Calculated properties

Within r2SCAN+rVV10, TlLaSe2 [R-3m] is found to have a m_n* parallel to the (001) plane of 1.0 m_0 and an electron m* (∥ c) of 2.1 m_0.
Within r2SCAN+rVV10, BaCa2Sb2 [P-3m1] is found to have a m_n* parallel to the (001) plane of 0.47 m_0 and an electron m* (∥ c) of 0.95 m_0.
CaFe2SnO6 [R3] was studied in r2SCAN+U, where its m_n* parallel to the (001) plane equals 2.5 m_0 and its electron m* (∥ c) equals 12 m_0.
Within r2SCAN+U+rVV10, cesium cobalt trichloride [P6_3/mmc] is found to have a m_n* parallel to the (001) plane of 36 m_0.
Within DFT-r2SCAN, CaMg2Ga2N4 [Cm] is found to have an electron effective mass in a direction tilted 20 degrees from the perpendicular to the ab plane of 0.20 m_0, an electron effective mass along the b axis of 0.23 m_0 and a conduction-band effective mass along the [10−1] axis of 0.27 m_0.
Within r2SCAN+rVV10, Cs3PbCd2Br9 [P-3m1] is found to have a m_n* parallel to the (001) plane of 0.27 m_0 and an electron m* (∥ c) of 0.26 m_0.
Within r2SCAN+rVV10, Ce2USe5 [Pnma] is found to have an electron effective mass along the b axis of 0.89 m_0, an electron effective mass along the a axis of 1.6 m_0 and an electron m* (∥ c) of 1.9 m_0.
Within r2SCAN+rVV10, AuSH [Aem2] is found to have an electron effective mass along the a axis of 0.47 m_0, an electron m* (∥ c) of 0.52 m_0 and an electron effective mass along the b axis of 0.54 m_0.